DFT results

optB86b-vdW gives Sn5Se6 (R-3m) a density of 6.02 g/cm³, an energy above competing phases of 9 meV/atom and a states at Fermi level of 0.44 per eV per atom.
r2SCAN gives V2PdPt (P4/mmm) a states at the Fermi level of 0.91 per eV per atom.
r2SCAN predicts that Ba2EuCmO6 (Fm-3m) has a net moment of 11 μB per formula unit and a magnetisation of 0.76 T.
HSE06 predicts that CdCuAgSiSe4 (I-4) has a calculated band gap of 1.4 eV.
r2SCAN+U gives RuNi2Sr6O12 (C2/m) a calculated whole band gap of the insulating spin of 1.50 eV.
HSE06 gives InMg2N (R-3m) (remark: without LO-TO splitting) a highest zone-center phonon frequency of 500 cm⁻¹.
r2SCAN gives Ca3Ge2Si2 (C2/m) a mean Bader basin volume (Ca) of 14.8 Å³, a mean Bader basin volume (Ge) of 33.3 Å³ and a mean Bader basin volume (Si) of 25.7 Å³.
r2SCAN gives Pt3Pr7 (P63mc) an electron phonon coupling lambda of 0.64, a three lowest branches share of lambda of 10 %, a superconducting temperature without 4f moments of 1.6 K, a superconducting temperature anisotropic without 4f moments of 1.5 K, a superconducting temperature by McMillan's formula without 4f moments of 1.8 K and a superconducting temperature by Allen and Dynes formula without 4f moments of 1.8 K.